Calculated properties

InGa3Se4 (Cm) was studied in SevenNet-l3i5+D3(BJ) (machine-learned potential), where its conventional cell volume equals 826.4 Å³, its number of atoms in the cell equals 32 and its volume per atom equals 25.82 Å³.
potassium hexabromoplatinate(IV) (K2PtBr6) (P21/c) was studied in HSEsol, where its unit cell volume equals 542.9 Å³, its number of formula units Z equals 2 and its volume per atom equals 30.16 Å³.
Ba2Sc2O5 (Ima2) was studied in PBE0, where its cell volume equals 583.9 Å³ and its number of formula units Z equals 4.
ordered Hf0.5Ti0.5MoN (Imma) was studied in DFT-r2SCAN, where its unit cell volume equals 300.4 Å³, its number of atoms in the cell equals 24 and its volume per atom equals 12.52 Å³.
NiCo2Te6 (P-31m) was studied in r2SCAN+rVV10, where its unit cell volume (9 atoms) equals 203.0 Å³.
Within PBE+U, spherocobaltite (cobalt carbonate) is found to have a unit cell volume (hexagonal axes) of 292.5 Å³ and a number of formula units Z of 6.
cesium metaborate (CsBO2) (R-3c) was studied in DFT-r2SCAN, where its volume of the conventional unit cell (hexagonal axes) equals 1360 Å³ and its number of formula units Z equals 18.
MnTiF6·6H2O (R-3) was studied in r2SCAN+U+rVV10, where its cell volume V (hexagonal axes, Z = 3) equals 778.4 Å³.
Within DFT-HSE06, KRb2As (P63/mmc) is found to have a unit-cell volume (Z = 2) of 329.1 Å³ and a volume per atom of 41.14 Å³.
Within DFT (LDA), Zn2Cu2ZrSr (P-3m1) is found to have a unit cell volume (6 atoms) of 111.2 Å³.
InGa3N4 (R3m) was studied in SevenNet-0 (machine-learned potential), where its unit cell volume (hexagonal axes, 24 atoms) equals 306.5 Å³ and its volume per atom equals 12.77 Å³.
FeMoSi2 (P21) was studied in MACE-MPA-0 (machine-learned potential), where its unit cell volume equals 104.0 Å³ and its number of atoms in the cell equals 8.
TiP2O6F2 (P-3m1) was studied in SevenNet-l3i5+D3(BJ) (machine-learned potential), where its unit cell volume equals 143.4 Å³, its number of atoms in the cell equals 11 and its volume per atom equals 13.03 Å³.
Within DFT-PBEsol, MgBe2SeS2 (Cc) is found to have a volume of the conventional unit cell of 422.0 Å³ and a number of formula units Z of 4.
Within PET-OMAD-S (machine-learned potential), SrCa3Te4 (Pm-3m) is found to have a cell volume V (8 atoms) of 259.5 Å³.
Sn4Mn4In3Li (I4mm) was studied in DFT-HSE06, where its unit-cell volume (24 atoms) equals 553.6 Å³.
LaAsTe3 (P21/m) was studied in DFT-PBE, where its conventional cell volume equals 312.1 Å³ and its number of atoms in the cell equals 10.
Within B3LYP, Au2Nb (P6/mmm) is found to have a cell volume of 53.94 Å³ and a number of formula units Z of 1.
Within DFT-PBEsol, Bi2Sb4O8Se (P-1) is found to have a unit cell volume of 275.8 Å³ and a number of formula units Z of 1.
Within DFT-r2SCAN, Be2NdLiF8 (P21) is found to have a unit cell volume (24 atoms) of 292.8 Å³ and a volume per atom of 12.20 Å³.
Within SevenNet-0 (machine-learned potential), ordered Al0.5In1.5O3 (R3) is found to have a cell volume (hexagonal axes, 30 atoms) of 360.4 Å³.
Within DFT-PBEsol, MoTiGe4 (P2/c) is found to have a cell volume V of 182.6 Å³ and a number of atoms in the cell of 12.
Within DFT-PBE, Pb2Mo (P6222) is found to have a volume of the conventional unit cell (9 atoms) of 203.1 Å³ and a volume per atom of 22.56 Å³.
rhombohedral Bi (R-3m) was studied in r2SCAN0, where its cell volume (hexagonal axes, 6 atoms) equals 220.4 Å³.
Within rev-vdW-DF2, beryllium carbide (Be2C) (Fm-3m) is found to have a unit cell volume of 80.64 Å³ and a number of atoms in the cell of 12.
CaSnN2 (R-3m) was studied in DFT-r2SCAN, where its volume of the unit cell (hexagonal axes, 12 atoms) equals 156.7 Å³.
Within DFT-r2SCAN, chalcopyrite silver gallium selenide is found to have a cell volume of 397.9 Å³, a number of atoms in the cell of 16 and a volume per atom of 24.87 Å³.
InNi7Sb2 (I4/mmm) was studied in DFT-r2SCAN, where its volume of the unit cell (Z = 2) equals 288.2 Å³.
ZrCuGe (I4/mmm) was studied in r2SCAN+SOC, where its volume of the unit cell equals 195.8 Å³, its number of formula units Z equals 4 and its volume per atom equals 16.32 Å³.
Within DFT-HSE06, CuCo7 (Fm-3m) is found to have a cell volume (32 atoms) of 381.4 Å³.
Within LAK, NaAs (P4/mmm) is found to have a unit cell volume of 39.40 Å³ and a number of formula units Z of 1.
TiLuGe (P4/nmm) was studied in DFT (LDA), where its unit-cell volume (6 atoms) equals 112.6 Å³.